Formula, Space group, Theory, Remark, Magnetic moment [μB/formula unit]
LiBa2Zn16, No. 160, r²SCAN+rVV10, -, 0.00
Ca9Pd, No. 164, r2SCAN meta-GGA, -, 0.69
MnH2, I4/mmm, HSE06 hybrid DFT, not the ground state, 0.00
cesium manganese bromide, No. 194, PBE+D3, in its own antiferromagnetic order, 0.00
TaCo6Al5, Cmmm, DFT (PBEsol), other calculations of this phase find no net moment, 2.04
CoNiGe, P63/mmc, r2SCAN meta-GGA, -, 0.00
1T-tantalum carbosulfide, -, vdW-DF3-opt2, -, 0.00
KIn2F7, No. 65, r2SCAN meta-GGA, -, 0.00
Cs2MnCrO4, No. 82, DFT (PBE), -, 3.00
Ti2PtAl3, No. 65, r2SCAN meta-GGA, -, 0.00
CsAu2F7, No. 15, r2SCAN meta-GGA, -, 0.00
RuCoNi, No. 156, r2SCAN meta-GGA, another spin order may be lower, 2.74
PtPdCoNi3, R3m, r2SCAN meta-GGA, another spin order may be lower, 4.79
Ti3Si, No. 221, r2SCAN meta-GGA, -, 0.00
DySI, No. 59, BEEF-vdW, not the ground state, 5.00
Rh2FeAl, No. 123, HSE06 hybrid DFT, other calculations of this phase find no net moment, 4.53
Hf3Fe2Rh3Sn3, No. 44, r2SCAN meta-GGA, -, 0.00
HfAu2, No. 139, revPBE+D3, -, 0.00
Cd4MnSeS4, No. 82, r²SCAN+rVV10, -, 0.00
Na2CaCuF6, P21/c, r²SCAN+U, -, 1.0
Fe5Co8Si3, Pm-3m, r2SCAN meta-GGA, -, 27.5
Y3Pd5, No. 189, r2SCAN meta-GGA, -, 0.00
ScCo2, Fd-3m, WC, -, 0.98
MoVTe4, No. 187, DFT-LDA, -, 0.76